Computed values

compound  symmetry  system  theory  result  experimental value
tetragonal SrCo₄Ga₈  I4/mmm, No. 139  -  DFT-r2SCAN  Co atomic magnetic moment μ(Co) 1.46 Bohr magnetons  -
ramsdellite titanium(IV) oxide  -  (100)-oriented surface, film thickness 9.4 Å  DFT-r2SCAN  E_vac − E_CBM 5.08 eV  TiO2 (rutile, P42/mnm): surface electron affinity 3.9 eV (approximate)